Computed values

compound & space group & functional & result \\
\hline
Y2RhGa3 & P63/mmc & r2SCAN & energy above hull 65 meV/atom; cohesive energy 4.50 eV/atom; states at Fermi level 0.47 per eV per atom; unenhanced Sommerfeld coefficient 6.60 mJ/(mol K²); density 7.26 g/cm³ \\
BaNi₄Ga₆ & P-6m2 & r2SCAN & energy above hull 114 meV/atom; cohesive energy 3.77 eV/atom; states at Fermi level 0.35 per eV per atom; unenhanced Sommerfeld coefficient 9.2 mJ/(mol K²); density 7.62 g/cm³ \\
BaPd6Ga12 & R-3m & r2SCAN & energy above hull 42 meV/atom; cohesive energy 3.71 eV/atom; states at Fermi level 0.26 per eV per atom; unenhanced Sommerfeld coefficient 11.8 mJ/(mol K²); density 8.04 g/cm³ \\
Ba5CaAu3 & P2/m & r2SCAN & energy above hull 14 meV/atom; cohesive energy 3.07 eV/atom; states at Fermi level 0.75 per eV per atom; unenhanced Sommerfeld coefficient 15.93 mJ/(mol K²); density 5.22 g/cm³; formation energy with spin-orbit coupling -0.563 eV/atom \\
SrLa₆In₅ & Immm & r2SCAN & energy above hull 72 meV/atom; cohesive energy 3.63 eV/atom; states at Fermi level 0.85 per eV per atom; unenhanced Sommerfeld coefficient 24.0 mJ/(mol K²); density 6.39 g/cm³ \\
Sc₃O & R-3c & r2SCAN & energy above hull 38 meV/atom; cohesive energy 5.30 eV/atom; states at Fermi level 0.96 per eV per atom; unenhanced Sommerfeld coefficient 9.08 mJ/(mol K²); density 3.54 g/cm³ \\
Y₂TaNbGe₂ & P-4m2 & r2SCAN & energy above hull 4 meV/atom; cohesive energy 5.79 eV/atom; states at Fermi level 0.30 per eV per atom; unenhanced Sommerfeld coefficient 4.26 mJ/(mol K²); density 7.81 g/cm³; formation energy with spin-orbit coupling -0.726 eV/atom \\
V₂MoCr & F-43m & r2SCAN & energy above hull 81 meV/atom; cohesive energy 4.61 eV/atom; states at Fermi level 0.89 per eV per atom; unenhanced Sommerfeld coefficient 8.36 mJ/(mol K²); density 7.82 g/cm³ \\
HfTa₂Sb & Cmcm & r2SCAN & energy above hull 0.0 meV/atom; cohesive energy 6.53 eV/atom; states at Fermi level 0.47 per eV per atom; unenhanced Sommerfeld coefficient 4.44 mJ/(mol K²); density 13.82 g/cm³; formation energy with spin-orbit coupling -0.329 eV/atom \\
kappa-phase Zr₉Mo₄Fe & - & r2SCAN & energy above hull 38 meV/atom; cohesive energy 5.64 eV/atom; states at Fermi level 0.94 per eV per atom; unenhanced Sommerfeld coefficient 31.1 mJ/(mol K²); density 7.42 g/cm³ \\
Rb(NH₃)₂Se & C2/c & r2SCAN+rVV10 & energy above hull 30 meV/atom; cohesive energy 3.20 eV/atom; states at Fermi level 0.009 per eV per atom; unenhanced Sommerfeld coefficient 0.2 mJ/(mol K²); density 2.52 g/cm³ \\
Y₅GaBi₂ & Pnma & r2SCAN+rVV10 & energy above hull 0.0 meV/atom; cohesive energy 4.56 eV/atom; states at Fermi level 0.43 per eV per atom; unenhanced Sommerfeld coefficient 8.08 mJ/(mol K²); density 6.86 g/cm³; formation energy with spin-orbit coupling -0.815 eV/atom \\
HfZrS & C2/m & r2SCAN & energy above hull 48 meV/atom; cohesive energy 6.19 eV/atom; states at Fermi level 0.27 per eV per atom; unenhanced Sommerfeld coefficient 1.95 mJ/(mol K²); density 8.43 g/cm³; formation energy with spin-orbit coupling -1.191 eV/atom \\
Na2Mn2PaSe6 & C2/m & r2SCAN+rVV10 & energy above hull 20 meV/atom; cohesive energy 4.16 eV/atom; states at Fermi level 0.18 per eV per atom; unenhanced Sommerfeld coefficient 4.6 mJ/(mol K²); density 5.29 g/cm³; formation energy with spin-orbit coupling -1.236 eV/atom \\
Ni₉Sn₂Ge & P4/mmm & r2SCAN & energy above hull 9 meV/atom; cohesive energy 4.52 eV/atom; states at Fermi level 0.46 per eV per atom; unenhanced Sommerfeld coefficient 13.1 mJ/(mol K²); density 9.63 g/cm³; formation energy with spin-orbit coupling -0.161 eV/atom \\
Mg₂ZrIn₃ & Cmmm & r2SCAN & energy above hull 7 meV/atom; cohesive energy 3.01 eV/atom; states at Fermi level 0.31 per eV per atom; unenhanced Sommerfeld coefficient 4.38 mJ/(mol K²); density 6.17 g/cm³ \\
ZrPdZnIn & F-43m & r2SCAN & energy above hull 45 meV/atom; cohesive energy 3.93 eV/atom; states at Fermi level 0.34 per eV per atom; unenhanced Sommerfeld coefficient 3.16 mJ/(mol K²); density 8.83 g/cm³ \\
Hf₃C₂ & R-3m & r2SCAN & energy above hull 32 meV/atom; cohesive energy 7.76 eV/atom; states at Fermi level 0.47 per eV per atom; unenhanced Sommerfeld coefficient 5.55 mJ/(mol K²); density 12.47 g/cm³; formation energy with spin-orbit coupling -0.899 eV/atom \\
MnFe₃P₄ & Pm & r2SCAN & energy above hull 23 meV/atom; cohesive energy 4.30 eV/atom; states at Fermi level 0.42 per eV per atom; unenhanced Sommerfeld coefficient 7.92 mJ/(mol K²); density 6.23 g/cm³ \\
Na₂Tl & C222₁ & r2SCAN & energy above hull 0.0 meV/atom; cohesive energy 1.55 eV/atom; states at Fermi level 0.14 per eV per atom; unenhanced Sommerfeld coefficient 0.96 mJ/(mol K²); density 4.66 g/cm³; formation energy with spin-orbit coupling -0.170 eV/atom \\
La₂CoGaBi & P4/mmm & r2SCAN+rVV10 & energy above hull 128 meV/atom; cohesive energy 4.47 eV/atom; states at Fermi level 0.44 per eV per atom; unenhanced Sommerfeld coefficient 5.20 mJ/(mol K²); density 7.95 g/cm³; formation energy with spin-orbit coupling -0.663 eV/atom \\
TiCoNi₂ & P4/mmm & r2SCAN & energy above hull 34 meV/atom; cohesive energy 5.02 eV/atom; states at Fermi level 0.43 per eV per atom; unenhanced Sommerfeld coefficient 4.04 mJ/(mol K²); density 8.18 g/cm³ \\
La₂PtCuZn₄ & Amm2 & r2SCAN & energy above hull 34 meV/atom; cohesive energy 3.46 eV/atom; states at Fermi level 0.41 per eV per atom; unenhanced Sommerfeld coefficient 7.76 mJ/(mol K²); density 8.50 g/cm³; formation energy with spin-orbit coupling -0.537 eV/atom \\
YNi3Si3 & I4/mmm & r2SCAN & energy above hull 3 meV/atom; cohesive energy 5.34 eV/atom; states at Fermi level 0.36 per eV per atom; unenhanced Sommerfeld coefficient 5.95 mJ/(mol K²); density 6.11 g/cm³ \\
Sc12Cu6Ag & Im-3 & r2SCAN & energy above hull 52 meV/atom; cohesive energy 4.09 eV/atom; states at Fermi level 0.86 per eV per atom; unenhanced Sommerfeld coefficient 38.6 mJ/(mol K²); density 4.55 g/cm³ \\
Nb4NiRu5 & C2/m & r2SCAN & energy above hull 40 meV/atom; cohesive energy 6.44 eV/atom; states at Fermi level 0.52 per eV per atom; unenhanced Sommerfeld coefficient 12.3 mJ/(mol K²); density 10.27 g/cm³ \\
Ba₈Ag₂Au₃ & Cmmm & r2SCAN & energy above hull 40 meV/atom; cohesive energy 2.92 eV/atom; states at Fermi level 0.87 per eV per atom; unenhanced Sommerfeld coefficient 26.6 mJ/(mol K²); density 6.05 g/cm³; formation energy with spin-orbit coupling -0.432 eV/atom \\
Sc₂ZnAl₉ & P4/mmm & r2SCAN & energy above hull 54 meV/atom; cohesive energy 3.76 eV/atom; states at Fermi level 0.42 per eV per atom; unenhanced Sommerfeld coefficient 11.9 mJ/(mol K²); density 3.29 g/cm³ \\
Ti₄Nb₄Mo & I4/mmm & r2SCAN & energy above hull 54 meV/atom; cohesive energy 5.55 eV/atom; states at Fermi level 1.43 per eV per atom; unenhanced Sommerfeld coefficient 30.42 mJ/(mol K²); density 7.03 g/cm³ \\
BaCa2LaCu & P4/mmm & r2SCAN & energy above hull 93 meV/atom; cohesive energy 2.78 eV/atom; states at Fermi level 1.11 per eV per atom; unenhanced Sommerfeld coefficient 13.15 mJ/(mol K²); density 3.52 g/cm³ \\
BaRh₂Zn & R-3m & r2SCAN & energy above hull 0.0 meV/atom; cohesive energy 3.95 eV/atom; states at Fermi level 0.54 per eV per atom; unenhanced Sommerfeld coefficient 5.08 mJ/(mol K²); density 7.21 g/cm³ \\
La₂SnAs & Cmcm & r2SCAN+rVV10 & energy above hull 20 meV/atom; cohesive energy 5.11 eV/atom; states at Fermi level 0.50 per eV per atom; unenhanced Sommerfeld coefficient 4.76 mJ/(mol K²); density 6.35 g/cm³; formation energy with spin-orbit coupling -1.372 eV/atom \\